{"compound": "LaMn3Sc4O12", "space_group": "Im-3", "method": "r2SCAN+U", "B0 [GPa]": 188}